Simulation summary

crystal; symmetry; functional; result
monoclinic SmYO2(O2); Cm; r²SCAN; "cell volume V 160.1 Å³; number of formula units Z 2"
rhombohedral GaAl3N4; R-3m; PBEsol; "conventional cell volume (hexagonal axes) 205.5 Å³; number of formula units Z 3"
monoclinic Mg2CuI6; C2/m; rVV10; "unit-cell volume 595.8 Å³; number of formula units Z 2; volume per atom 33.10 Å³"
Cd2Ni3Si; R-3m; HSE06; "unit-cell volume (hexagonal axes) 245.3 Å³; number of atoms in the cell 18"
monoclinic Nb2NiPt; P2/m; r²SCAN; "conventional cell volume (Z = 2) 121.8 Å³; volume per atom 15.23 Å³"
trigonal Ta2Ti2Cu3; P3m1; EAM (force field); "cell volume V (7 atoms) 106.1 Å³; volume per atom 15.16 Å³"
orthorhombic zinc silicon nitride; Pna2_1; HSE06; "volume of the unit cell 164.6 Å³; number of formula units Z 4; volume per atom 10.29 Å³"
orthorhombic MgHfTiO5; Cmc2_1; r²SCAN; "unit cell volume 391.4 Å³; number of formula units Z 4"
orthorhombic PbCd4S3Se2; Imm2; r²SCAN; unit cell volume (20 atoms) 571.8 Å³
cubic Ta6PtAl; Pm-3; PBEsol; cell volume (8 atoms) 135.9 Å³
orthorhombic In7P3As3Sb; Imm2; GFN1-xTB (tight binding); "cell volume 788.5 Å³; number of formula units Z 2"
orthorhombic lanthanum scandium oxide; Pnma; r²SCAN; "volume of the unit cell 266.4 Å³; number of formula units Z 4"
orthorhombic HfTiB4; Pmmm; WC; "unit cell volume 54.94 Å³; number of formula units Z 1"
orthorhombic Ca3YTe4; Cmmm; PET-OMAD-S (machine-learned potential); "unit cell volume (Z = 2) 481.0 Å³; volume per atom 30.06 Å³"
monoclinic HfW3O8; P2/m; PBEsol; "unit cell volume 137.2 Å³; number of atoms in the cell 12"
orthorhombic CsB2As4; I222; HSE06; "volume of the conventional unit cell 2495 Å³; number of formula units Z 12"